Computed values

Compound  Symmetry  Case  experiment  Functional  Remark  Result
orthorhombic perovskite scandium orthoaluminate  -  -  density = 4.28 g/cm³ (perovskite)  PBE0  -  computed least direct gap 7.54 eV; density 4.31 g/cm³; energy above competing phases 25 meV/atom
ScSbTe3  R3m, no. 160  -  -  r²SCAN+D3  -  computed excess of a free layer's least direct gap over its band gap 0.02 eV; depth of a free layer's highest filled level below the vacuum's 5.27 eV; step in the vacuum level across a free layer 1.30 eV; computed excess of a free layer's band gap over the crystal's 0.46 eV; net moment of a free layer 0 μB per nm²
GdPS  Pnma, no. 62  -  -  DFT (r2SCAN)  -  formation energy -1.8 eV/atom
K2CuMnBr6  I4/m, no. 87  -  -  hybrid DFT (HSE06)  -  sizes of the largest moments within atomic spheres (Mn) 4.45 μB; sizes of the largest moments within atomic spheres (Cu) 0.51 μB
Tl5USe5  C2/m, no. 12  -  -  r²SCAN+rVV10  -  electron density of states mass 4.0 m_e; effective density of conduction states at 300 K 2e+20 per cm³; distance to the next conduction band of its spin 0.09 eV; hole mass 1.2 m_e; hole density of states mass 3.3 m_e; effective density of valence states at 300 K 1.5e+20 per cm³
BaSc2O4  Cmcm  -  -  DFT (r2SCAN)  -  energy above hull 88 meV/atom; cohesive energy 6.58 eV/atom; density 5.12 g/cm³
Pd7Ge2Sb  I4/mmm, no. 139  -  -  DFT (r2SCAN)  -  absorption of a small sphere in water (400 to 700 nm) 19 μm²/μm³; absorption of a small sphere in water (700 to 1350 nm) 6.0 μm²/μm³
Ca3Zr2O7  I4/mmm, no. 139  -  -  DFT (r2SCAN)  -  density 4.06 g/cm³; energy above competing phases 177 meV/atom; cohesive energy 6.49 eV/atom
AuGe13Si17P  Pm, no. 6  -  -  DFT (r2SCAN)  -  bulk modulus 85 GPa
Au2In2Sb  P3m1  at 3 GPa  -  DFT (r2SCAN)  -  density of states within about 0.2 eV of the Fermi level 0.365 states/eV per atom
ScZr2  R-3m  spin-orbit: if heavy  -  linear response in r²SCAN  -  electron-phonon coupling λ 0.99
Zr2Pd2Au  Cmcm  -  -  DFT (r2SCAN)  -  bulk modulus 150 GPa
Y2RhZn  P21/m  -  -  DFT (r2SCAN)  -  mean Bader basin volume (Y) 17.1 Å³; mean Bader basin volume (Rh) 30.6 Å³; mean Bader basin volume (Zn) 24.1 Å³
RbPb2CeCl8  P2/m, no. 10  -  -  r²SCAN+U  -  electrons per atom (filled shells, Rb 4p) 6.0; band centre from the valence band top (filled shells, Rb 4p) -9.89 eV; electrons per atom (filled shells, Pb 6s) 2.0; band centre from the valence band top (filled shells, Pb 6s) -7.11 eV; electrons per atom (filled shells, Pb 6p) 1.2; electrons per atom (filled shells, Ce 5d) 1.5
LiMnF4  I41md, no. 109  -  -  r²SCAN+U  -  site moments (Mn) 3.29 μB
calcium yttrium oxoborate (Ca4YO(BO3)3)  Cm, no. 8  p-type carriers  -  HSE06 + SOC  -  Seebeck coefficient at 300 K (doping 1e+18 per cm³) 662 μV/K; Seebeck coefficient at 300 K (doping 1e+19 per cm³) 465 μV/K; Seebeck coefficient at 300 K (doping 1e+20 per cm³) 272 μV/K; Seebeck coefficient at 300 K (doping 1e+21 per cm³) 106 μV/K
monoclinic SrGeO3 (10-1) deposited on SiO2 (110) (I-42d)  -  -  -  r²SCAN+rVV10 with HSE06 band edges  -  valence offset (film less substrate) 1.46 eV; conduction offset (film less substrate) -1.10 eV
Ba2YS3  P-3m1, no. 164  -  -  r²SCAN+rVV10  -  interband ε2 (0.5 eV) 36; interband ε2 (0.75 eV) 8.4; interband ε2 (1 eV) 2.8; interband ε2 (1.25 eV) 1.5; interband ε2 (1.5 eV) 0.94; interband ε2 (2 eV) 0.39
La4GaTeSe2  P2/m, no. 10  -  -  r²SCAN+rVV10  -  unscreened plasma energy of free electrons 2.88 eV; least unscreened plasma energy over polarisations 2.58 eV; lowest plasmon 11.11 eV; sunlight absorbed by an opaque piece 59 %; daylight through a 10 nm film 56 %; width of hyperbolic range 0.00 eV
B31 rhodium monosilicide  -  -  -  r²SCAN + SOC  The undoped crystal's own electrons and holes change the coefficient by 10 μV/K or more up to 10²¹ per cm³ at 300 K, up to 10²¹ at 600 K and up to 10²¹ at 900 K, and the second set's often at heavier doping and lower temperature too. Those values, of which some even have their sign reversed, hang on the overlap, and on giving electrons and holes the same relaxation time. HSE06 gives these bands no gap  undoped conductivity over relaxation time (300 K) 120 ×10¹⁸ per Ω m s; undoped conductivity over relaxation time (600 K) 120 ×10¹⁸ per Ω m s; undoped conductivity over relaxation time (900 K) 120 ×10¹⁸ per Ω m s
KIrSi  P4/nmm, no. 129  -  -  r²SCAN+rVV10  -  volume 23 Å³/atom
LiRuSn4  I4/mcm, no. 140  -  -  DFT (r2SCAN)  -  permittivity at 633 nm (ε1) 11; permittivity at 633 nm (ε2) 23
Cu0.333Ag2.667PSe4  Pmn21, no. 31  statistically disordered mixed crystal  -  hybrid DFT (HSE06)  -  computed band gap 1.4 eV
KSnAsTe3  P21/m  -  -  r²SCAN+rVV10  -  electrons per atom (filled shells, K 3p) 6.0; band centre from the valence band top (filled shells, K 3p) -15.12 eV; electrons per atom (filled shells, Sn 5s) 1.6; band centre from the valence band top (filled shells, Sn 5s) -6.90 eV; electrons per atom (filled shells, Sn 5p) 2.3; band centre from the valence band top (filled shells, Sn 5p) -3.85 eV